Q: What does r2SCAN meta-GGA give for Ag5 F2 S4 V1 [Amm2, No. 38]?
A: The wavenumber ν̃ of the most intense IR line is 425 cm^-1, the integrated IR intensity (strongest peak) is 2061 km/mol, the total intensity of the IR-active modes is 5289 km/mol and the ωLO,max is 478 cm^-1.

Q: What does r2SCAN+U and HSE06 give for NiTi4(PO4)6 [R-3]?
A: The wavenumber ν̃ of the most intense IR line is 939 cm^-1, the integrated IR intensity (strongest peak) is 12329 km/mol, the total intensity of the IR-active modes is 52641 km/mol and the ωLO,max is 1297 cm^-1.

Task: estimate the r2SCAN+U and HSE06 result for F6 Ni1 Si1 [R-3, No. 148].
Answer: wavenumber ν̃ of the most intense IR line 701 cm^-1, integrated IR intensity (strongest peak) 1365 km/mol, total intensity of the IR-active modes 2867 km/mol and ωLO,max 857 cm^-1

Task: estimate the r2SCAN meta-GGA result for Ca2 Mg1 O7 Si2 [P21/c, No. 14].
Answer: wavenumber ν̃ of the most intense IR line 922 cm^-1, integrated IR intensity (strongest peak) 619 km/mol, total intensity of the IR-active modes 7506 km/mol and ωLO,max 1064 cm^-1

Q: What does r2SCAN+rVV10 and HSE06 give for K2 Mn1 Se2 [Ibam, No. 72]?
A: The wavenumber ν̃ of the most intense IR line is 203 cm^-1, the integrated IR intensity (strongest peak) is 179 km/mol, the total intensity of the IR-active modes is 578 km/mol and the ωLO,max is 244 cm^-1.

Q: What does r2SCAN+rVV10 and r2SCAN give for spinel Y2CdS4?
A: The wavenumber ν̃ of the most intense IR line is 208 cm^-1, the integrated IR intensity (strongest peak) is 2040 km/mol, the total intensity of the IR-active modes is 3350 km/mol and the ωLO,max is 345 cm^-1.

Task: estimate the r2SCAN+rVV10 and r2SCAN result for Sb2 Sn1 Te4 [R-3m, No. 166].
Answer: wavenumber ν̃ of the most intense IR line 45 cm^-1, integrated IR intensity (strongest peak) 6639 km/mol, total intensity of the IR-active modes 7545 km/mol and ωLO,max 162 cm^-1

Task: estimate the r2SCAN meta-GGA result for Sr3Co(CN)3 [P63/m].
Answer: wavenumber ν̃ of the most intense IR line 1702 cm^-1, integrated IR intensity (strongest peak) 8574 km/mol, total intensity of the IR-active modes 11432 km/mol and ωLO,max 1764 cm^-1

Q: What does r2SCAN+rVV10 and r2SCAN give for K2PtBr4 [P4/mmm]?
A: The wavenumber ν̃ of the most intense IR line is 80 cm^-1, the integrated IR intensity (strongest peak) is 92.0 km/mol, the total intensity of the IR-active modes is 322 km/mol and the ωLO,max is 233 cm^-1.

Q: What does r2SCAN+U+rVV10 and HSE06 give for hexagonal RbMnCl3 [P63/mmc, No. 194]?
A: The wavenumber ν̃ of the most intense IR line is 250 cm^-1, the integrated IR intensity (strongest peak) is 291 km/mol, the total intensity of the IR-active modes is 823 km/mol and the ωLO,max is 310 cm^-1.

Task: estimate the r2SCAN and HSE06 result for Fe1 Mo2 S4 [C2/c, No. 15].
Answer: wavenumber ν̃ of the most intense IR line 173 cm^-1, integrated IR intensity (strongest peak) 245 km/mol, total intensity of the IR-active modes 976 km/mol and ωLO,max 447 cm^-1

Q: What does r2SCAN+rVV10 and r2SCAN give for Ba2 Sr1 Te3 [Immm, No. 71]?
A: The wavenumber ν̃ of the most intense IR line is 108 cm^-1, the integrated IR intensity (strongest peak) is 255 km/mol, the total intensity of the IR-active modes is 882 km/mol and the ωLO,max is 151 cm^-1.